Calculated properties

| Crystal | Space group | Method | Unit cell volume [Å³] | Number of atoms in the cell | Volume per atom [Å³] |
|---|---|---|---|---|---|
| TiV2 | Fd-3m | r2SCAN | 356.9 | 24 | 14.87 |